Simulation summary

| Compound | Symmetry | Case | Functional | Remark | Result |
|---|---|---|---|---|---|
| CsMgH₂F | P4/mmm, No. 123 | - | SOGGA | - | single-crystal elastic constant C13 30.16 GPa; single-crystal elastic constant C33 97.31 GPa; single-crystal elastic constant C44 45.99 GPa; Poisson's ratio (Voigt–Reuss–Hill average) 0.193; polycrystalline longitudinal sound velocity 4.747 km s⁻¹; isotropic aggregate VS 2.926 km s⁻¹ |
| AgCuF₄ | I4/mcm, No. 140 | - | r2SCAN+U | - | spin polarisation P(EF) -100 % |
| Hf₂TiSSe₅ | Cm, No. 8 | - | optB88-vdW | doubtful: the gap is so narrow that the bands may be crossed or inverted | theoretical lowest direct bandgap 0.138 eV |
| TaMoB | Cmcm | (001) surface, 4.7 Å film | HSE06 | - | electronic density of states near the Fermi level (within about 0.2 eV) 0.348 states/eV per atom |
| VSiTe₃ | P1̄, No. 2 | - | r2SCAN+rVV10 | - | Vzz at the V nucleus -3.95 ×10²¹ V/m²; V quadrupolar asymmetry parameter ηQ 0.41; V NQCC (absolute value) 4.97 MHz; highest ν_NQR(V) 1.05 MHz; Vzz at the Si nucleus -2.95 ×10²¹ V/m²; Si quadrupolar asymmetry parameter ηQ 0.33 |
| Ca (111) on CaO (001) | - | - | r2SCAN+rVV10 with HSE06 band edges | - | Schottky barrier height for electrons 1.34 eV |
| Pd3Au3Te8 | R-3m | - | r2SCAN+rVV10 | - | N(EF) including spin-orbit coupling 0.61 per eV per atom |
| BaAgTeF | P4/nmm | Te vacancy | r2SCAN+rVV10 with HSE06 band edges | - | N_unpaired (q = +2) 0.00; N_unpaired (q = +1) 1; N_unpaired (q = 0) 0.00; N_unpaired (q = -1) 1; N_unpaired (q = -2) 2 |